First-principles data

| formula | symmetry | system | method | formation energy [eV per atom] | measured |
|---|---|---|---|---|---|
| Nb4VSn2 | R-3m, no. 166 | - | r2SCAN | -0.12 | - |
| C16H8Br4I3S12 | P-1, no. 2 | - | r²SCAN+rVV10 | 0.16 | - |
| Co2Mn0.5Zr0.5Sn | Fm-3m, no. 225 | random substitutional alloy | r2SCAN | -0.23 | - |
| DyCuW2O8 | P-1 | - | r2SCAN | -2.46 | - |
| Ba2IrO4 | P4/mmm, no. 123 | - | r2SCAN | -2.14 | - |
| rutile titanium(IV) oxide | P42/mnm, no. 136 | - | RPA@r²SCAN | -3.19 | formation enthalpy = -218 kcal/mol (rutile) |
| InAlRuO6 | P-31c, no. 163 | - | r2SCAN | -1.79 | - |
| ordered Mo0.75W0.25Se2 | Imm2, no. 44 | - | r²SCAN+D3(BJ) | -0.72 | - |
| Zr3ZnGa3 | C2/m, no. 12 | - | r2SCAN | -0.64 | - |
| Sc4AgAu5 | P4/mmm, no. 123 | - | r2SCAN | -0.74 | - |
| rutile iridium(IV) oxide | - | - | vdW-DF2 | -1.10 | formation enthalpy = -0.838 eV/atom (298 K) |
| Tl2AgNpCl8 | P2/m, no. 10 | - | r²SCAN+rVV10 | -1.43 | - |